Calculated properties

DFT-LDA gives LiAtCl6 (R-3) a 1/α at 30.4 nm (TDDFT) of 85.4 nm, a 1/α at 58.4 nm (TDDFT) of 11.5 nm, a 30.4 nm reflectivity calculated with time-dependent DFT of 0.38 %, a 58.4 nm reflectivity calculated with time-dependent DFT of 8.7 % and an attenuation length at λ = 30.4 nm normalized to its value at λ = 58.4 nm of 7.4.
DFT-LDA gives BaBeCl4 (I4_1/a) a 1/α at 30.4 nm (TDDFT) of 135.0 nm, a 1/α at 58.4 nm (TDDFT) of 8.2 nm, a 30.4 nm reflectivity calculated with time-dependent DFT of 0.46 %, a 58.4 nm reflectivity calculated with time-dependent DFT of 12.7 % and an attenuation length at λ = 30.4 nm normalized to its value at λ = 58.4 nm of 16.4.